Simulation summary

Crystal & Space group & Case & Theory & Remark & Result \\
\hline
Mn2Au2Te & C2/m & - & r2SCAN+rVV10 & - & maximum on-site magnetic moment 4.28 μB; saturation magnetization 0.00 T; absolute DOS spin polarization at E$_F$ 0.00 %; lowest energy among non-FM spin configurations, referenced to FM -43 meV per magnetic atom \\
C$_{22}$H$_{36}$CuN$_6$O$_{12}$ & #2 & - & r2SCAN+rVV10 & - & electron mass parallel to the b-axis 8.0 m_e \\
ordered In$_{0.5}$Al$_{0.5}$N(010) surface & #33 & film thickness 10.0 Å & TASK & - & valence band maximum below the vacuum level 5.50 eV \\
Cs$_2$LiCrO$_4$ & #9 & - & r2SCAN+U & - & E$_{form}$ -2.08 eV per atom \\
ErSb$_2$O$_4$Cl & #123 & - & DFT-r2SCAN & 4f levels left out & hull distance 0.0 meV per atom; theoretical density 6.86 g/cm3; spin-orbit-corrected formation energy per atom -2.223 eV per atom \\
C$_{10}$H$_7$BrN$_2$O$_2$ & #2 & - & r2SCAN+rVV10 & - & C$_{44}$ 5.1 GPa; C$_{55}$ 7.9 GPa; C$_{66}$ 10.3 GPa; C$_{14}$ -0.5 GPa; C$_{15}$ 1.1 GPa; C$_{16}$ -9.3 GPa \\
C14H13IN2O5 & Cc & - & r2SCAN+rVV10 & - & ⟨V$_{Bader}$⟩(C) 9.1 Å³; ⟨V$_{Bader}$⟩(H) 6.4 Å³; ⟨V$_{Bader}$⟩(O) 14.9 Å³; ⟨V$_{Bader}$⟩(N) 11.8 Å³; ⟨V$_{Bader}$⟩(I) 39.8 Å³ \\
Cu2SBr2 & C2/m & - & DFT-r2SCAN & - & mean net atomic charge of Cu from Bader analysis 0.64 e; mean net atomic charge of S from Bader analysis -0.28 e; mean net atomic charge of Br from Bader analysis -0.50 e \\